Computed values

Calculations on ThTeF2 in Pmmn (-2.4% uniaxial strain along [001]) with OFR2 yield an E(ε) − E(0) of 2.913 meV per atom and a longitudinal stress in uniaxial tension (+) or compression (−) of -1.968 GPa.
With DFT-LDA, we obtain for rhombohedral perovskite AlBiO3 (applied [1-100]–[11-20] shear of +2.25%) an E(ε) − E(0) of 1.700 meV per atom and a shear component of the stress tensor of 2.237 GPa.
Calculations on Cs2SnCl2I2 in I4/mmm (+1.6% biaxial strain in the (100) plane) with DFT (PBEsol) yield an E(ε) − E(0) of 2.006 meV per atom and an average in-plane stress (tensile positive) of 0.503 GPa.
Calculations on CdK2SiTe4 in #121 (under biaxial strain of +2% in the (110) plane) with DFT (r2SCAN) yield an E(ε) − E(0) of 3.719 meV per atom and an average in-plane stress (tensile positive) of 0.858 GPa.
With PET-MAD-S 1.6 (machine-learned potential), we obtain for ZnK2Cs2P2 in #166 (under biaxial strain of -0.75% in the (11-20) plane) an E(ε) − E(0) of 0.441 meV per atom and an average in-plane stress (tensile positive) of -0.253 GPa.
Calculations on CuCoTi in #107 (under biaxial strain of +2.4% in the (001) plane) with DFT (PBEsol) (remark: doubtful) yield an E(ε) − E(0) of 10.42 meV per atom.
With DFT (r2SCAN), we obtain for KNbO3 (potassium niobium oxide) in #38 (under biaxial strain of +2.4% in the (001) plane) an E(ε) − E(0) of 15.20 meV per atom and an average in-plane stress (tensile positive) of 7.484 GPa.
With PET-MAD-S 1.6+D3(BJ) (machine-learned potential), we obtain for ordered BaSe0.75Te0.25 in #139 (uniaxial [110] strain of +1%, laterally clamped) an E(ε) − E(0) of 0.832 meV per atom and a longitudinal stress in uniaxial tension (+) or compression (−) of 0.676 GPa.
With r2SCAN+D3(BJ), we obtain for Al2Mg2S2Se3 in #164 (uniaxial strain ε = -4.5% along [1-100]) an E(ε) − E(0) of 13.57 meV per atom and a longitudinal stress in uniaxial tension (+) or compression (−) of -4.360 GPa.
Calculations on V3CP in #63 (under biaxial strain of +0.5% in the (001) plane) with PET-OMat-S (machine-learned potential) yield an E(ε) − E(0) of 0.666 meV per atom and an average in-plane stress (tensile positive) of 1.864 GPa.
Calculations on L12 CrPd3 in Pm-3m (+1.6% biaxial strain in the (001) plane, other dimensions held) with hybrid DFT (HSE06) (remark: doubtful) yield an E(ε) − E(0) of 8.913 meV per atom and an average in-plane stress (tensile positive) of 4.357 GPa.
With DFT (PBEsol), we obtain for GaSnAgF6 in #143 (+3% biaxial strain in (0001), no Poisson relaxation) an E(ε) − E(0) of 6.932 meV per atom and an average in-plane stress (tensile positive) of 2.483 GPa.
Calculations on USbBi in #129 (+3.6% biaxial strain in (100), no Poisson relaxation) with SevenNet-0 (machine-learned potential) yield an E(ε) − E(0) of 28.52 meV per atom and an average in-plane stress (tensile positive) of 4.068 GPa.
With PET-OMat-S (machine-learned potential), we obtain for Ga2AlAg3S6 in #159 (uniaxial strain ε = +1.6% along [11-20]) an E(ε) − E(0) of -1.100 meV per atom and a longitudinal stress in uniaxial tension (+) or compression (−) of -0.900 GPa.
With EAM (force field), we obtain for AlPt12Fe3 in #123 (+2.25% biaxial strain in (001), no Poisson relaxation) an E(ε) − E(0) of 24.82 meV per atom and an average in-plane stress (tensile positive) of 11.79 GPa.
Calculations on ordered Mg0.5Zn0.5S0.75Se0.25 in #6 (uniaxial strain ε = +0.8% along [010]) with DFT (r2SCAN) yield an E(ε) − E(0) of 0.310 meV per atom and a longitudinal stress in uniaxial tension (+) or compression (−) of 0.564 GPa.
Calculations on Cr in Im-3m (+1% biaxial strain in the (001) plane, other dimensions held) with PET-MAD-S 1.6 (machine-learned potential) yield an E(ε) − E(0) of 3.074 meV per atom and an average in-plane stress (tensile positive) of 4.164 GPa.
Calculations on ordered Cs0.5Rb0.5H in #123 (under biaxial strain of +2.4% in the (110) plane) with AM05 yield an E(ε) − E(0) of 2.284 meV per atom and an average in-plane stress (tensile positive) of 0.568 GPa.
With PBEsol+D3, we obtain for KLaS2 in R-3m (+1.5% uniaxial strain along [1-100]) an E(ε) − E(0) of 1.370 meV per atom and a longitudinal stress in uniaxial tension (+) or compression (−) of 1.032 GPa.
Calculations on ZnCu2GeTe4 in #40 (uniaxial strain ε = +0.75% along [010]) with DFT (PBEsol) yield an E(ε) − E(0) of 0.295 meV per atom and a longitudinal stress in uniaxial tension (+) or compression (−) of 0.461 GPa.
With GFN1-xTB (tight binding), we obtain for B2PAs in #115 (under biaxial strain of +1.5% in the (100) plane) an E(ε) − E(0) of 6.613 meV per atom and an average in-plane stress (tensile positive) of 5.497 GPa.
With PET-OMat-S+D3(BJ) (machine-learned potential), we obtain for C6H7N3O3 in #14 (under biaxial strain of +0.8% in the (001) plane) an E(ε) − E(0) of 0.121 meV per atom and an average in-plane stress (tensile positive) of 0.252 GPa.
With optPBE-vdW, we obtain for Sb4Se3 in #166 (uniaxial strain ε = -1% along [1-100]) an E(ε) − E(0) of 0.510 meV per atom and a longitudinal stress in uniaxial tension (+) or compression (−) of -0.536 GPa.
Calculations on Ga3BP4 in #115 (under biaxial strain of +1.5% in the (001) plane) with DFT-LDA yield an E(ε) − E(0) of 4.108 meV per atom and an average in-plane stress (tensile positive) of 2.497 GPa.
With PET-OMAD-S+D3(BJ) (machine-learned potential), we obtain for GaIn2TeSe2 in #156 (uniaxial strain ε = +1.6% along [11-20]) an E(ε) − E(0) of 1.047 meV per atom and a longitudinal stress in uniaxial tension (+) or compression (−) of 0.809 GPa.
With DFT (PBEsol), we obtain for Ni2CaAs2 in #129 (under biaxial strain of -3% in the (001) plane) an E(ε) − E(0) of 13.99 meV per atom and an average in-plane stress (tensile positive) of -4.623 GPa.
Calculations on alpha-Sn in Fd-3m (+1% biaxial strain in the (110) plane) with GFN1-xTB (tight binding) yield an E(ε) − E(0) of 2.192 meV per atom and an average in-plane stress (tensile positive) of 0.966 GPa.
Calculations on K2UO4 (potassium monouranate) in #139 (under biaxial strain of +1% in the (100) plane) with DFT (PBEsol) yield an E(ε) − E(0) of 1.603 meV per atom and an average in-plane stress (tensile positive) of 1.423 GPa.
With DFT (PBEsol), we obtain for wurtzite ZnTe in P63mc (+2.25% shear strain between [1-100] and [11-20]) an E(ε) − E(0) of 1.031 meV per atom and a shear component of the stress tensor of 0.530 GPa.
With DFT (PBEsol), we obtain for HfSi5C6 in #146 (+3% biaxial strain in (0001), no Poisson relaxation) an E(ε) − E(0) of 31.83 meV per atom and an average in-plane stress (tensile positive) of 14.38 GPa.
Calculations on Sr2Cu3O5 in Cmmm (+1% biaxial strain in the (010) plane) with MACE-MPA-0 (machine-learned potential) yield an E(ε) − E(0) of 1.311 meV per atom and an average in-plane stress (tensile positive) of 1.518 GPa.
With spline MEAM (force field), we obtain for Mo (molybdenum) in #229 (uniaxial strain ε = +2.4% along [001]) an E(ε) − E(0) of 9.607 meV per atom and a longitudinal stress in uniaxial tension (+) or compression (−) of 7.988 GPa.